| formula | space group | theory | result |
|---|---|---|---|
| Zr4Pd4Cu4Ga2AlIn | I-42m | GGA-PBEsol | volume of the unit cell 505.1 Å³; number of formula units Z 2 |
| perovskite calcium hafnium oxide | - | PET-OMat-S (machine-learned potential) | cell volume 258.3 Å³; number of formula units Z 4 |
| Bi2AsSeS | C2/m | r²SCAN | unit cell volume 555.0 Å³; number of atoms in the cell 20 |
| CsAuI4 | P21/c | r²SCAN+rVV10 | unit-cell volume 512.6 Å³; number of atoms in the cell 12 |